DFT (r2SCAN) gives AsScSeZn in #160 a volume of the conventional unit cell (hexagonal axes, 12 atoms) of 307.9 Å³.

DFT (r2SCAN) gives AgHfS4Y in #74 a volume of the conventional unit cell of 656.1 Å³, a number of atoms in the cell of 28 and a volume per atom of 23.43 Å³.

DFT (r2SCAN) gives Cu3TeS2 in P3m1 a volume of the conventional unit cell of 111.5 Å³, a number of formula units Z of 1 and a volume per atom of 18.58 Å³.

DFT (r2SCAN) predicts that Cd2Co5Fe in #139 has a volume of the conventional unit cell of 210.7 Å³ and a number of atoms in the cell of 16.

DFT (PBE) gives CFeRe2Sn in #123 (remark: not the ground state) a volume of the conventional unit cell of 67.72 Å³ and a number of formula units Z of 1.

DFT (PBEsol) gives Co2Fe4MnPd in #123 a volume of the conventional unit cell of 187.8 Å³ and a number of formula units Z of 2.

r2SCAN+rVV10 predicts that NbTe6V2 in #12 has a volume of the conventional unit cell (Z = 2) of 469.4 Å³.

PET-OMAD-S (machine-learned potential) predicts that PbSeTeZn in #156 has a volume of the conventional unit cell of 126.2 Å³ and a number of formula units Z of 1.

r2SCAN+D3(BJ) gives OSn2Ti6 in #225 a volume of the conventional unit cell of 566.0 Å³ and a number of atoms in the cell of 36.

PET-OMat-S (machine-learned potential) predicts that CGe in #12 has a volume of the conventional unit cell of 198.2 Å³ and a number of atoms in the cell of 16.

DFT (r2SCAN) predicts that V2Pd9Al in P4/mmm has a volume of the conventional unit cell (Z = 1) of 174.2 Å³.

r2SCAN+rVV10 gives Cs3LiHf4S10 in Cm a volume of the conventional unit cell (36 atoms) of 985.3 Å³.